Simulation summary

We ran r2SCAN+rVV10 on monoclinic YLaBa2S4 (space group P2/m, no. 10) and found that its spectral width of the hyperbolic regime is 0.00 eV and its mean interband ε″ (800–2500 nm) is 1.9.

We ran DFT (r2SCAN) on trigonal Al7Ga4Zn (space group P-3m1, no. 164) and found that its spectral width of the hyperbolic regime is 0.00 eV and its mean interband ε″ (800–2500 nm) is 79.

When orthorhombic BiInMg3 (space group Cmcm, no. 63) is calculated with r2SCAN+rVV10, the spectral width of the hyperbolic regime is 0.00 eV and the mean interband ε″ (800–2500 nm) is 55.

When tetragonal In2Au4Rb (space group I4/mcm, no. 140) is calculated with DFT (r2SCAN), the spectral width of the hyperbolic regime is 0.00 eV and the mean interband ε″ (800–2500 nm) is 30.

We ran DFT (r2SCAN) on orthorhombic Ga8Pd3Mg3 (space group Immm, no. 71) and found that its spectral width of the hyperbolic regime is 0.00 eV and its mean interband ε″ (800–2500 nm) is 45.

We ran DFT (r2SCAN) on Mg6PdPt (space group R-3m) and found that its spectral width of the hyperbolic regime is 0.00 eV and its mean interband ε″ (800–2500 nm) is 19.

We ran DFT (r2SCAN) on tetragonal TiZr2ScO (space group P4/mmm, no. 123) and found that its spectral width of the hyperbolic regime is 0.00 eV and its mean interband ε″ (800–2500 nm) is 42.

We ran DFT (r2SCAN) on tetragonal Au3MgSc2 (space group P4/mmm, no. 123) and found that its spectral width of the hyperbolic regime is 0.00 eV and its mean interband ε″ (800–2500 nm) is 28.

We ran DFT (r2SCAN) on monoclinic Ga5Zn6 (space group C2/m, no. 12) and found that its spectral width of the hyperbolic regime is 0.00 eV and its mean interband ε″ (800–2500 nm) is 103.

We ran DFT (r2SCAN) on Ca2RhPdN (space group P4/mmm) and found that its spectral width of the hyperbolic regime is 0.00 eV and its mean interband ε″ (800–2500 nm) is 31.

When tetragonal Rh2RuMg2Sc5 (space group P4/mbm, no. 127) is calculated with DFT (r2SCAN), the spectral width of the hyperbolic regime is 0.00 eV and the mean interband ε″ (800–2500 nm) is 51.

We ran DFT (r2SCAN) on monoclinic Pd8SiBi2 (space group C2/m, no. 12) and found that its spectral width of the hyperbolic regime is 0.00 eV and its mean interband ε″ (800–2500 nm) is 39.